According to r²SCAN+rVV10, CuPdS6 [P-1] has an exfoliation energy without relaxing the layer of 33.0 meV/Å², a layer spacing in the crystal of 5.36 Å and a shortest contact between layers of 2.86 Å.